Calculated properties

ZnSnSbAs (space group Cc) | r2SCAN+rVV10 | isochoric heat capacity C$_V$ at T = 50 K: 37.6 J/(mol K) | isochoric heat capacity C$_V$ at T = 100 K: 69.6 J/(mol K) | isochoric heat capacity C$_V$ at T = 200 K: 90.0 J/(mol K) | isochoric heat capacity C$_V$ at T = 298 K: 95.2 J/(mol K) | isochoric heat capacity C$_V$ at T = 600 K: 98.4 J/(mol K) | isochoric heat capacity C$_V$ at T = 1000 K: 99.2 J/(mol K)
MgPdPt$_4$ (space group P2$_1$/m) | r2SCAN | energy above the hull (EAH): 53 meV/atom | E$_{coh}$ per atom: 5.14 eV atom⁻¹ | N(E$_F$): 1.03 per eV per atom | unrenormalized Sommerfeld coefficient γ$_0$: 14.58 mJ/(mol K²) | ρ: 16.53 g/cc | formation energy with SOC: -0.375 eV atom⁻¹